DFT results

compound, space group, theory, result
GdAg₂Si₂, "I4/mmm, #139", r2SCAN meta-GGA, energy above hull (E_hull) 0.0 meV per atom; cohesive energy Ec 4.23 eV atom⁻¹; DOS at EF 0.20 per eV per atom; bare electronic specific heat coefficient γ 2.35 mJ/(mol K²); ρ 7.68 g/cc
TaRuGe, "Ima2, #46", r2SCAN meta-GGA, energy above hull (E_hull) 37 meV per atom; cohesive energy Ec 6.45 eV atom⁻¹; DOS at EF 0.51 per eV per atom; bare electronic specific heat coefficient γ 3.57 mJ/(mol K²); ρ 12.88 g/cc; E_form (SOC) -0.409 eV atom⁻¹
Pt₆CuIn, "P4/mmm, #123", r2SCAN meta-GGA, energy above hull (E_hull) 27 meV per atom; cohesive energy Ec 5.31 eV atom⁻¹; DOS at EF 0.98 per eV per atom; bare electronic specific heat coefficient γ 18.56 mJ/(mol K²); ρ 18.28 g/cc; E_form (SOC) -0.236 eV atom⁻¹
Sc₆P₅S, "C2/m, #12", r2SCAN meta-GGA, energy above hull (E_hull) 0.0 meV per atom; cohesive energy Ec 5.48 eV atom⁻¹; DOS at EF 0.17 per eV per atom; bare electronic specific heat coefficient γ 4.8 mJ/(mol K²); ρ 3.39 g/cc
CaYAuTe3, C2/m, r²SCAN+rVV10, energy above hull (E_hull) 79 meV per atom; cohesive energy Ec 4.26 eV atom⁻¹; DOS at EF 0.02 per eV per atom; bare electronic specific heat coefficient γ 0.30 mJ/(mol K²); ρ 6.63 g/cc; E_form (SOC) -1.267 eV atom⁻¹
Ta6Mo5Sb, Immm, r2SCAN meta-GGA, energy above hull (E_hull) 44 meV per atom; cohesive energy Ec 6.69 eV atom⁻¹; DOS at EF 0.46 per eV per atom; bare electronic specific heat coefficient γ 13.0 mJ/(mol K²); ρ 13.64 g/cc; E_form (SOC) -0.164 eV atom⁻¹
BaRhZn₃, "C2/m, #12", r2SCAN meta-GGA, energy above hull (E_hull) 57 meV per atom; cohesive energy Ec 2.72 eV atom⁻¹; DOS at EF 0.51 per eV per atom; bare electronic specific heat coefficient γ 5.95 mJ/(mol K²); ρ 6.64 g/cc
Cm2Ni2Cu, Immm, r2SCAN meta-GGA, energy above hull (E_hull) 0.0 meV per atom; cohesive energy Ec 4.44 eV atom⁻¹; DOS at EF 0.52 per eV per atom; bare electronic specific heat coefficient γ 1.49 ×10⁻⁴ k_B/K per atom; ρ 12.45 g/cc; total magnetic moment 0.00 μB per formula unit
Ba₂InSnS₅, "Cmc2₁, #36", r²SCAN+rVV10, energy above hull (E_hull) 77 meV per atom; cohesive energy Ec 4.33 eV atom⁻¹; DOS at EF 0.11 per eV per atom; bare electronic specific heat coefficient γ 2.43 mJ/(mol K²); ρ 4.66 g/cc; E_form (SOC) -1.446 eV atom⁻¹
Sc₁₁Pt₄In₉, "Cmmm, #65", r2SCAN meta-GGA, energy above hull (E_hull) 0.0 meV per atom; cohesive energy Ec 4.56 eV atom⁻¹; DOS at EF 0.40 per eV per atom; bare electronic specific heat coefficient γ 22.8 mJ/(mol K²); ρ 7.62 g/cc; E_form (SOC) -0.866 eV atom⁻¹
Ti2F13, P-1, r²SCAN+rVV10, energy above hull (E_hull) 142 meV per atom; cohesive energy Ec 3.75 eV atom⁻¹; DOS at EF 0.53 per eV per atom; bare electronic specific heat coefficient γ 18.6 mJ/(mol K²); ρ 2.74 g/cc
Co₃Al₂Si₃, "P1̄, #2", r2SCAN meta-GGA, energy above hull (E_hull) 113 meV per atom; cohesive energy Ec 4.77 eV atom⁻¹; DOS at EF 0.28 per eV per atom; bare electronic specific heat coefficient γ 5.28 mJ/(mol K²); ρ 5.43 g/cc
Ba₃YTe₄, "P2/c, #13", r²SCAN+rVV10, energy above hull (E_hull) 47 meV per atom; cohesive energy Ec 4.56 eV atom⁻¹; DOS at EF 0.34 per eV per atom; bare electronic specific heat coefficient γ 6.40 mJ/(mol K²); ρ 5.42 g/cc; E_form (SOC) -1.926 eV atom⁻¹
LaY3Co8P8, P4/mmm, r2SCAN meta-GGA, energy above hull (E_hull) 0.0 meV per atom; cohesive energy Ec 5.09 eV atom⁻¹; DOS at EF 0.36 per eV per atom; bare electronic specific heat coefficient γ 17.2 mJ/(mol K²); ρ 6.54 g/cc
Sr₂Ca₃Bi₂Cu₄O₁₂, "I4/mmm, #139", r²SCAN+rVV10, energy above hull (E_hull) 64 meV per atom; cohesive energy Ec 4.82 eV atom⁻¹; DOS at EF 0.11 per eV per atom; bare electronic specific heat coefficient γ 6.0 mJ/(mol K²); ρ 6.30 g/cc; E_form (SOC) -1.912 eV atom⁻¹
Ni₃O₂(BO₃), "Pbam, #55", r²SCAN+U, energy above hull (E_hull) 0.0 meV per atom; DOS at EF 0.13 per eV per atom; bare electronic specific heat coefficient γ 2.88 mJ/(mol K²); ρ 5.41 g/cc
La₂B₅, "C2/c, #15", r2SCAN meta-GGA, energy above hull (E_hull) 6 meV per atom; cohesive energy Ec 6.10 eV atom⁻¹; DOS at EF 0.27 per eV per atom; bare electronic specific heat coefficient γ 4.41 mJ/(mol K²); ρ 5.48 g/cc
AcIrSbO, "P4/nmm, #129", r2SCAN meta-GGA, energy above hull (E_hull) 12 meV per atom; cohesive energy Ec 5.90 eV atom⁻¹; DOS at EF 0.32 per eV per atom; bare electronic specific heat coefficient γ 3.04 mJ/(mol K²); ρ 10.79 g/cc; E_form (SOC) -1.881 eV atom⁻¹
MgV₆O₁₅, "Cm, #8", r²SCAN+U, energy above hull (E_hull) 51 meV per atom; DOS at EF 0.05 per eV per atom; bare electronic specific heat coefficient γ 2.4 mJ/(mol K²); ρ 3.67 g/cc
Ga2Al, P4/mmm, r2SCAN meta-GGA, energy above hull (E_hull) 71 meV per atom; cohesive energy Ec 3.02 eV atom⁻¹; DOS at EF 0.41 per eV per atom; bare electronic specific heat coefficient γ 2.91 mJ/(mol K²); ρ 5.18 g/cc
ordered ScHf₀.₅Zr₂.₅, "I4mm, #107", r2SCAN meta-GGA, energy above hull (E_hull) 101 meV per atom; cohesive energy Ec 5.28 eV atom⁻¹; DOS at EF 1.06 per eV per atom; bare electronic specific heat coefficient γ 10.00 mJ/(mol K²); ρ 6.40 g/cc; E_form (SOC) 0.080 eV atom⁻¹
MnGeTe3, R-3, r²SCAN+rVV10, energy above hull (E_hull) 7 meV per atom; cohesive energy Ec 3.27 eV atom⁻¹; DOS at EF 0.36 per eV per atom; bare electronic specific heat coefficient γ 4.25 mJ/(mol K²); ρ 5.97 g/cc; E_form (SOC) -0.263 eV atom⁻¹
CsLiAlSb2, C2/m, r²SCAN+rVV10, energy above hull (E_hull) 72 meV per atom; cohesive energy Ec 2.83 eV atom⁻¹; DOS at EF 0.15 per eV per atom; bare electronic specific heat coefficient γ 1.75 mJ/(mol K²); ρ 4.37 g/cc; E_form (SOC) -0.488 eV atom⁻¹
Ti₈AuSn₂, "C2/m, #12", r2SCAN meta-GGA, energy above hull (E_hull) 66 meV per atom; cohesive energy Ec 4.61 eV atom⁻¹; DOS at EF 0.70 per eV per atom; bare electronic specific heat coefficient γ 18.0 mJ/(mol K²); ρ 6.88 g/cc; E_form (SOC) -0.312 eV atom⁻¹